First-principles data

As measured, Na6MgS4O16 (P21/c) has a refractive index of 1.488 (vanthoffite, single crystal, at 589 nm) and a size of the birefringence of 0.004 (vanthoffite, single crystal, at 589 nm).
Task: estimate the r2SCAN shifted to the HSE06 gap result for vanthoffite (Na₆MgS₄O₁₆).
Answer: long-wavelength refractive index 1.52, ε_inf 2.32, optical constant n at 589 nm 1.53, long-wavelength birefringence 0.004, birefringence (λ = 589 nm) 0.004 and constringence 86

Q: What does r2SCAN give for Al₆Cu₄La [P-6m2, hexagonal]?
A: The bulk elastic modulus is 107 GPa.

Task: estimate the r2SCAN result for CdAg₄P₁₂ [P2₁/c, monoclinic].
Answer: density 4.60 g/cm^3, energy relative to the most stable decomposition products 8 meV atom⁻¹ and cohesive energy 3.20 eV/atom

Q: What does r2SCAN give for Au₂NiSc₃ [P4/mmm, tetragonal] (remark: metallic, and in good metals electrons carry most of the heat)?
A: The K/μ is 2.82, the compressional wave velocity is 4.37 km/s, the shear sound velocity is 2.14 km/s, the mean sound velocity vm is 2.41 km/s, the Debye temperature is 273 K and the minimum lattice thermal conductivity κ_min is 0.70 W/(m K).

Q: What does r2SCAN give for Sc₄P₃ [R-3m, rhombohedral]?
A: The nearest-neighbour Sc–P distance is 2.56 angstrom.

Q: What does r2SCAN give for ScHfAs2 [I41/amd]?
A: The avg. Bader charge (Sc) is 1.63 e, the avg. Bader charge (Hf) is 1.79 e and the avg. Bader charge (As) is -1.71 e.

Q: What does r2SCAN+rVV10 shifted to the HSE06 gap give for Cs6HI3Cl2 [C2/m]?
A: The long-wavelength refractive index is 1.67, the ε_inf is 2.78, the optical constant n at 589 nm is 1.70, the long-wavelength birefringence is 0.012, the birefringence (λ = 589 nm) is 0.014 and the constringence is 29.

Q: What does r2SCAN+rVV10 shifted to the HSE06 gap give for C2H3N5O2 [P212121]?
A: The long-wavelength refractive index is 1.78, the ε_inf is 3.17, the optical constant n at 589 nm is 1.82, the long-wavelength birefringence is 0.411, the birefringence (λ = 589 nm) is 0.456 and the constringence is 29.

Q: What does r2SCAN give for Bi2FeO6 [P21/m]?
A: The density is 7.53 g/cm^3, the energy relative to the most stable decomposition products is 74 meV atom⁻¹ and the cohesive energy is 4.05 eV/atom.

Q: What does HSE06 give for VMnLiO₄ [Cmcm, orthorhombic]?
A: The highest Mn on-site moment magnitude within atom-centered spheres is 4.21 μ_B.

Q: What does BEEF-vdW give for substitutional phosphorus on the nitrogen site (P_N) in cubic antiperovskite Sr₃NBi (substituted fraction x = 1/7) (remark: doubtful: it includes the strain energy of another functional's geometry)?
A: The ΔE_sub is -0.2 eV.

Q: What does r2SCAN give for Sr2Pd3CuSi2 [P3m1]?
A: The bulk elastic modulus is 74 GPa.

Q: What does TPSSh give for MnSc₂TeO₈ [Cmmm, orthorhombic] ((110)-layered antiferromagnetic order)?
A: The largest local spin magnetic moment μ_spin is 2.855 μ_B and the median of the energy distribution of optical transitions is 7.388 eV.

Task: estimate the HSE06 result for ZrLiSe₂ [P-3m1, trigonal] (ε_[0001] = -1.5%, uniaxial).
Answer: lowest zone-centre optic mode frequency (negative when imaginary) 147.9 1/cm

Task: estimate the r2SCAN result for AlZn₂BaSi [Imm2, orthorhombic].
Answer: principal EFG component Vzz at the Ba site 4.58 ×10²¹ V/m², asymmetry parameter η of the Ba EFG tensor 0.07, magnitude of the Ba quadrupole coupling constant 26.1 MHz, Ba NQR frequency ν_NQR (highest line) 13.1 MHz, principal EFG component Vzz at the Al site -2.16 ×10²¹ V/m² and asymmetry parameter η of the Al EFG tensor 0.01

Q: What does r2SCAN give for substitutional hafnium on the molybdenum site (Hf_Mo) in A15 Mo₃Ge (substituted fraction x = 1/24)?
A: The ΔE_sub is -0.5 eV.